Computed values

r²SCAN run on monoclinic Ba₂V₃O₉ (space group P2₁), under biaxial strain of +1% in the (001) plane, other dimensions fixed (remark: without LO-TO splitting) finished: ω_max(Γ) = 948 cm-1